| Crystal | Symmetry | Method | Result |
|---|---|---|---|
| trigonal PdAuSnSb | #156 | PET-MAD-S 1.6 (machine-learned potential) | bulk modulus 76 GPa |
| Na2LiBiSb2 | P4/mmm | r2SCAN meta-GGA | formation energy -0.41 eV per atom |
| orthorhombic KCo₄Se₄ | #65 | r2SCAN meta-GGA | density 4.76 g/cm³; cohesive energy 3.77 eV/atom; states at Fermi level 0.395 per eV per atom |
| NiBe7B2 | I4/mmm | r2SCAN meta-GGA | density 2.95 g/cm³; cohesive energy 4.45 eV/atom; states at Fermi level 0.26 per eV per atom |